According to r²SCAN+U, FeAlF6 (R-3) has an elastic stiffness constant C11 of 88.6 GPa, an elastic stiffness constant C12 of -31.9 GPa, an elastic stiffness constant C13 of 30.8 GPa, an elastic stiffness constant C33 of 140 GPa, an elastic stiffness constant C44 of 71.4 GPa and an elastic stiffness constant C14 of -31.3 GPa.
At the r²SCAN+rVV10 level, La2YP3 (I4/mmm) shows an elastic stiffness constant C11 of 146 GPa, an elastic stiffness constant C12 of 67.0 GPa, an elastic stiffness constant C13 of 28.9 GPa, an elastic stiffness constant C33 of 186 GPa, an elastic stiffness constant C44 of 39.9 GPa and an elastic stiffness constant C66 of 77.2 GPa.
According to r2SCAN, In2Ti2O7 (C2/m) has an elastic stiffness constant C11 of 265 GPa, an elastic stiffness constant C12 of 121 GPa, an elastic stiffness constant C13 of 109 GPa, an elastic stiffness constant C22 of 168 GPa, an elastic stiffness constant C23 of 110 GPa and an elastic stiffness constant C33 of 204 GPa.
At the r2SCAN level, PtIn8O8 (Fm-3m) shows an elastic stiffness constant C11 of 243 GPa, an elastic stiffness constant C12 of 77.1 GPa and an elastic stiffness constant C44 of 33.3 GPa.
At the r2SCAN level, Nb2RhIr3 (Cmmm) shows an elastic stiffness constant C11 of 436 GPa, an elastic stiffness constant C12 of 214 GPa, an elastic stiffness constant C13 of 232 GPa, an elastic stiffness constant C22 of 457 GPa, an elastic stiffness constant C23 of 203 GPa and an elastic stiffness constant C33 of 486 GPa.
According to r2SCAN, Sc6Ge2SbS3 (C2/m) has an elastic stiffness constant C44 of 70.7 GPa, an elastic stiffness constant C55 of 46.7 GPa, an elastic stiffness constant C66 of 48.7 GPa, an elastic stiffness constant C15 of 8.8 GPa, an elastic stiffness constant C25 of -5.6 GPa and an elastic stiffness constant C35 of -8.3 GPa.
At the r²SCAN+rVV10 level, SrZnCl4 (I4_1/a) shows an elastic stiffness constant C11 of 65.5 GPa, an elastic stiffness constant C12 of 31.7 GPa, an elastic stiffness constant C13 of 28.2 GPa, an elastic stiffness constant C33 of 57.2 GPa, an elastic stiffness constant C44 of 15.3 GPa and an elastic stiffness constant C66 of 17.8 GPa.
According to r²SCAN+rVV10, C12H12N2Te2 (P-1) has an elastic stiffness constant C11 of 18.5 GPa, an elastic stiffness constant C12 of 9.2 GPa, an elastic stiffness constant C13 of 6.1 GPa, an elastic stiffness constant C22 of 16.4 GPa, an elastic stiffness constant C23 of 5.2 GPa and an elastic stiffness constant C33 of 23.3 GPa.
At the r2SCAN level, Na2PtSe2 (Cmc21) shows an elastic stiffness constant C44 of 17.2 GPa, an elastic stiffness constant C55 of 7.4 GPa and an elastic stiffness constant C66 of 11.7 GPa.
According to r2SCAN, Sc2CoGeSi (C2/m) has an elastic stiffness constant C11 of 224 GPa, an elastic stiffness constant C12 of 81.2 GPa, an elastic stiffness constant C13 of 59.5 GPa, an elastic stiffness constant C22 of 209 GPa, an elastic stiffness constant C23 of 54.5 GPa and an elastic stiffness constant C33 of 222 GPa.
According to r2SCAN, Cs5Cd2Tl11 (Amm2) has an elastic stiffness constant C11 of 33.3 GPa, an elastic stiffness constant C12 of 5.6 GPa, an elastic stiffness constant C13 of 7.5 GPa, an elastic stiffness constant C22 of 25.6 GPa, an elastic stiffness constant C23 of 8.2 GPa and an elastic stiffness constant C33 of 19.5 GPa.
According to r2SCAN, WCo2Ir (Cmcm) has an elastic stiffness constant C44 of 116 GPa, an elastic stiffness constant C55 of 124 GPa and an elastic stiffness constant C66 of 163 GPa.
According to r2SCAN, Cu2MnAlSe4 (I-42m) has an elastic stiffness constant C11 of 80.6 GPa, an elastic stiffness constant C12 of 62.1 GPa, an elastic stiffness constant C13 of 56.0 GPa, an elastic stiffness constant C33 of 81.8 GPa, an elastic stiffness constant C44 of 26.2 GPa and an elastic stiffness constant C66 of 26.8 GPa.
At the r2SCAN level, CaIr3Si7 (R-3c) shows an elastic stiffness constant C11 of 315 GPa, an elastic stiffness constant C12 of 114 GPa, an elastic stiffness constant C13 of 106 GPa, an elastic stiffness constant C33 of 321 GPa, an elastic stiffness constant C44 of 99.1 GPa and an elastic stiffness constant C14 of -8.6 GPa.
At the r2SCAN level, Pd8Pt2Bi (C2/m) shows an elastic stiffness constant C46 of -6.3 GPa.
According to r2SCAN, YZr6Sn4 (R-3m) has an elastic stiffness constant C11 of 147 GPa, an elastic stiffness constant C12 of 72.0 GPa, an elastic stiffness constant C13 of 58.3 GPa, an elastic stiffness constant C33 of 211 GPa, an elastic stiffness constant C44 of 31.1 GPa and an elastic stiffness constant C14 of -23.8 GPa.
At the r2SCAN level, Ag2MnSb2S6 (C2/m) shows an elastic stiffness constant C11 of 107 GPa, an elastic stiffness constant C12 of 36.7 GPa, an elastic stiffness constant C13 of 38.1 GPa, an elastic stiffness constant C22 of 107 GPa, an elastic stiffness constant C23 of 37.3 GPa and an elastic stiffness constant C33 of 81.4 GPa.
At the r2SCAN level, Y6NiSe3S2 (C2/m) shows an elastic stiffness constant C46 of 13.0 GPa.
Measurements on BaF2 (Fm-3m) find a C11 of 91.99 GPa (single crystal, 298 K), a C12 of 41 GPa (frankdicksonite, single crystal, 298 K) and a C44 of 25.4 GPa (CaF2 type, single crystal, 298 K). At the r2SCAN level, cubic BaF2 (Fm-3m) shows an elastic stiffness constant C11 of 94.2 GPa, an elastic stiffness constant C12 of 44.6 GPa and an elastic stiffness constant C44 of 26.2 GPa.
According to r2SCAN, La3Al4Sn2 (P-62m) has an elastic stiffness constant C11 of 94.6 GPa, an elastic stiffness constant C12 of 45.7 GPa, an elastic stiffness constant C13 of 45.2 GPa, an elastic stiffness constant C33 of 109 GPa and an elastic stiffness constant C44 of 56.0 GPa.
According to r²SCAN+rVV10, monoclinic K2TeCl6 has an elastic stiffness constant C11 of 21.3 GPa, an elastic stiffness constant C12 of 11.7 GPa, an elastic stiffness constant C13 of 13.7 GPa, an elastic stiffness constant C22 of 15.1 GPa, an elastic stiffness constant C23 of 12.7 GPa and an elastic stiffness constant C33 of 23.9 GPa.
At the r2SCAN level, Cu15Nb2V3S20 (P-42m) shows an elastic stiffness constant C11 of 101 GPa, an elastic stiffness constant C12 of 17.6 GPa, an elastic stiffness constant C13 of 17.6 GPa, an elastic stiffness constant C33 of 100 GPa, an elastic stiffness constant C44 of 21.2 GPa and an elastic stiffness constant C66 of 21.3 GPa.
At the r2SCAN level, Fe2Ni8Ir (C2/m) shows an elastic stiffness constant C44 of 146 GPa, an elastic stiffness constant C55 of 70.7 GPa, an elastic stiffness constant C66 of 148 GPa, an elastic stiffness constant C15 of -25.1 GPa, an elastic stiffness constant C25 of 5.6 GPa and an elastic stiffness constant C35 of 25.0 GPa.
At the r²SCAN+U level, Ca3YTi4O12 (Pm) shows an elastic stiffness constant C11 of 310 GPa, an elastic stiffness constant C12 of 113 GPa, an elastic stiffness constant C13 of 143 GPa, an elastic stiffness constant C22 of 322 GPa, an elastic stiffness constant C23 of 115 GPa and an elastic stiffness constant C33 of 320 GPa.